Calculated properties

Sr₂Cu₁₅Ga₂ in R3̄m, no. 166 by DFT (r2SCAN) → convex hull distance ΔE_hull 66 meV/atom, cohesive energy of the solid 3.61 eV/atom, total DOS at the Fermi energy 0.40 per eV per atom, band value of the electronic specific heat coefficient 18.1 mJ/(mol K²), ρ 7.68 g/cc
BaFe₂AmO₅ in P4/mmm, no. 123 by r²SCAN+U → convex hull distance ΔE_hull 18 meV/atom, total DOS at the Fermi energy 0.06 per eV per atom, band value of the electronic specific heat coefficient 1.26 mJ/(mol K²), ρ 7.94 g/cc, formation energy with SOC -2.454 eV/atom
Pb₂Ta₂O₇ (lead pyrotantalate) in Cmc2₁, no. 36 by r²SCAN, harmonic → high-to-low edge ratio of the lowest-lying vibrational band gap at the r2SCAN level (1 if no gap opens) 1.05, zero-point vibrational energy (ZPVE) from the r2SCAN meta-GGA 56.4 meV/atom, phonon entropy at 298 K calculated with r2SCAN 287 J/(mol K)
Cr₈GaGe₃C₄ in P6₃/mmc, no. 194 by PBEsol+DMFT at 600 K with a fixed double counting → spectral weight on magnetic ions normalised to the total at the poorer edge of the DMFT energy gap, assigned 0 if there is no gap or a broad band sets it 0.00 %, electronic heat capacity coefficient by DMFT 64 mJ/(mol K²)
La2NiZn3 in Pmm2 by PBEsol+DMFT → γ 13.044 mJ/(mol K²)
tetragonal titanium hydride (TiH2) by DFT (r2SCAN) → convex hull distance ΔE_hull 0.0 meV/atom, cohesive energy of the solid 3.66 eV/atom, total DOS at the Fermi energy 0.29 per eV per atom, band value of the electronic specific heat coefficient 2.01 mJ/(mol K²), ρ 3.89 g/cc; vs experiment: density = 3.9 g/cm³ (tetragonal); TiH2 (phase not stated): cohesive energy = 3.59 eV per atom, Sommerfeld coefficient = 4.5 mJ/(mol K²)
HfV5C3N3 in P3m1 by PBEsol+DMFT → γ 20.28 mJ/(mol K²)
TaNi₂Zn in P4/mmm, no. 123 by DFT (r2SCAN) → convex hull distance ΔE_hull 53 meV/atom, cohesive energy of the solid 4.91 eV/atom, total DOS at the Fermi energy 0.55 per eV per atom, band value of the electronic specific heat coefficient 5.20 mJ/(mol K²), ρ 11.79 g/cc, formation energy with SOC -0.227 eV/atom
Mn₂AlSi in I4/mmm, no. 139 by DFT (r2SCAN) → constant-volume heat capacity (Cv, 50 K) 10.4 J/(mol K), constant-volume heat capacity (Cv, 100 K) 41.6 J/(mol K), constant-volume heat capacity (Cv, 200 K) 76.4 J/(mol K), constant-volume heat capacity (Cv, 298 K) 88.0 J/(mol K), constant-volume heat capacity (Cv, 600 K) 96.8 J/(mol K), constant-volume heat capacity (Cv, 1000 K) 98.8 J/(mol K)
Cu₂Be₂GeO₅ in Ibam, no. 72 by PET-MAD, harmonic, at constant volume, on a structure that the potential relaxed and DFT didn't → harmonic phonon heat capacity at 298 K calculated with a machine-learned potential 166 J/(mol K)
Mg(NH₃)₂Cl₂ (magnesium chloride diammoniate) in Imma, no. 74 by r²SCAN+rVV10 → constant-volume heat capacity (Cv, 50 K) 35 J/(mol K), constant-volume heat capacity (Cv, 100 K) 84 J/(mol K), constant-volume heat capacity (Cv, 200 K) 129 J/(mol K), constant-volume heat capacity (Cv, 298 K) 151 J/(mol K), constant-volume heat capacity (Cv, 600 K) 186 J/(mol K), constant-volume heat capacity (Cv, 1000 K) 214 J/(mol K)
MoIr₂Si₂ in P3̄m1, no. 164 by PBEsol+DMFT → γ 13.655 mJ/(mol K²)